Calculated properties

r2SCAN+rVV10 run on K2CdZnP2 in No. 51 finished: total spin moment = 0.00 μB per formula unit
r2SCAN run on Y3O4Br in No. 63 finished: total spin moment = 0.00 μB per formula unit
LDA run on MnHfH6 in No. 166 (remark: another spin order may be lower) finished: total spin moment = 0.97 μB per formula unit
vdW-DF3-opt2 run on szomolnokite (FeSO4·H2O) in No. 15 (remark: in its own antiferromagnetic order) finished: total spin moment = 0.00 μB per formula unit